First-principles data

Calculations on Pt₄Au (C2/m, #12) with SevenNet-l3i5 (machine-learned potential) yield a unit cell volume (10 atoms) of 161.9 Å³ and a volume per atom of 16.19 Å³.
Calculations on In2GeS (Cm) with PET-OMat-S (machine-learned potential) yield a unit cell volume of 236.0 Å³, a number of atoms in the cell of 8 and a volume per atom of 29.50 Å³.